r2SCAN run on ZrSn₂Br₈ (space group C2/m, No. 12) finished: E_g (r2SCAN, no SOC) = 2.29 eV
optB86b-vdW run on PdCu₄Sb (space group F-43m, No. 216) finished: electronic DOS in a window of about ±0.2 eV centered on the Fermi energy = 0.405 states/eV per atom
r2SCAN+rVV10 run on K4Re2OCl10 (space group I4/mmm) finished: hole effective mass in the ab plane = 6.9 mₑ, c-axis hole effective mass = 2.2 mₑ
r2SCAN+rVV10 with HSE06 band edges run on cubic PbSe(100)/tetragonal PdS(001) junction finished: ΔE_v (PbSe relative to PdS) = 0.55 eV
r2SCAN run on Ni₃Rh₂Cu (space group Fddd, No. 70) finished: net magnetic moment μ = 0.66 μB/atom
r2SCAN+U run on Li2CuCdCl6 (space group C2/c) finished: unsigned quadrupole coupling constant (QCC) of Cu = 99.9 MHz, frequency of the uppermost Cu NQR line = 51.9 MHz, cadmium electric field gradient (V_zz) = -3.98 ×10²¹ V/m², quadrupole asymmetry parameter for cadmium = 0.52
r2SCAN+rVV10 run on Rb3DySc2Se6 (space group C2/m) finished: shortest Sc–Se bond length = 2.75 Å, shortest Dy–Se bond length = 2.85 Å, shortest Rb–Se bond length = 3.33 Å
revTPSS run on LiIr₂Sn₂ (space group Pmmn, No. 59) (remark: doubtful: it includes the strain energy of another functional's geometry) finished: ΔH_f = -0.24 eV/atom
r2SCAN run on Ba₈SrAg₂ (space group C2/m, No. 12) finished: number of electrons in occupied 5p states per Ba atom = 6.0, E_F-referenced center of mass of the occupied Ba 5p partial DOS = -14.79 eV, number of electrons in occupied 4d states per Ag atom = 9.9, E_F-referenced center of mass of the occupied Ag 4d partial DOS = -5.07 eV
r2SCAN with HSE06 band edges run on KNbS2 (space group P63/mmc), Cl on S's site finished: PL FWHM (300 K, hole capture, initial charge 0) = 0.28 eV
r2SCAN+rVV10 run on P6/mmm LaGa2(0001) on F-43m AlP(110) (remark: this method failed a lab check: work of separation) finished: separation work = 1.73 J/m²
r2SCAN run on LaCoAl5 (space group P4/mmm) finished: lanthanum electric field gradient (V_zz) = 2.25 ×10²¹ V/m², quadrupole asymmetry parameter for lanthanum = 0.00, unsigned quadrupole coupling constant (QCC) of La = 11.2 MHz, frequency of the uppermost La NQR line = 2.40 MHz, cobalt electric field gradient (V_zz) = -1.46 ×10²¹ V/m², quadrupole asymmetry parameter for cobalt = 0.00